{"formula": "hexagonal Hf₅Sn₄", "sg": "P6₃/mcm, no. 193", "xc": "r²SCAN", "root-mean-square displacement of Hf along one axis at 298 K [Å]": 0.074, "root-mean-square displacement of Sn along one axis at 298 K [Å]": 0.073}
{"formula": "trigonal SrPtSbO₆", "sg": "P312, no. 149", "xc": "r²SCAN", "root-mean-square displacement of Sr along one axis at 298 K [Å]": 0.091, "root-mean-square displacement of Pt along one axis at 298 K [Å]": 0.069, "root-mean-square displacement of Sb along one axis at 298 K [Å]": 0.074, "root-mean-square displacement of O along one axis at 298 K [Å]": 0.095}
{"formula": "monoclinic TlHg₅Cl₁₁", "sg": "C2/m, no. 12", "xc": "r2SCAN+rVV10", "root-mean-square displacement of Tl along one axis at 298 K [Å]": 0.258, "root-mean-square displacement of Hg along one axis at 298 K [Å]": 0.170, "root-mean-square displacement of Cl along one axis at 298 K [Å]": 0.171}
{"formula": "melilite-type Ba₂ZnGe₂OS₆", "xc": "r²SCAN", "root-mean-square displacement of Ba along one axis at 298 K [Å]": 0.111, "root-mean-square displacement of Zn along one axis at 298 K [Å]": 0.109, "root-mean-square displacement of Ge along one axis at 298 K [Å]": 0.093, "root-mean-square displacement of O along one axis at 298 K [Å]": 0.115, "root-mean-square displacement of S along one axis at 298 K [Å]": 0.111}
{"formula": "RbVF3", "sg": "Pm-3m", "xc": "r2SCAN+U", "root-mean-square displacement of Rb along one axis at 298 K [Å]": 0.107, "root-mean-square displacement of V along one axis at 298 K [Å]": 0.070, "root-mean-square displacement of F along one axis at 298 K [Å]": 0.111}
{"formula": "C15 HfZn2", "sg": "Fd-3m", "xc": "r²SCAN", "root-mean-square displacement of Hf along one axis at 298 K [Å]": 0.068, "root-mean-square displacement of Zn along one axis at 298 K [Å]": 0.080}
{"formula": "orthorhombic barium tetraborate (BaB₄O₇)", "sg": "Pmn2₁, no. 31", "xc": "r²SCAN", "root-mean-square displacement of Ba along one axis at 298 K [Å]": 0.068, "root-mean-square displacement of B along one axis at 298 K [Å]": 0.059, "root-mean-square displacement of O along one axis at 298 K [Å]": 0.063}
{"formula": "orthorhombic scandium orthoarsenate (ScAsO₄)", "sg": "Cmcm, no. 63", "xc": "r²SCAN", "root-mean-square displacement of Sc along one axis at 298 K [Å]": 0.078, "root-mean-square displacement of As along one axis at 298 K [Å]": 0.069, "root-mean-square displacement of O along one axis at 298 K [Å]": 0.089}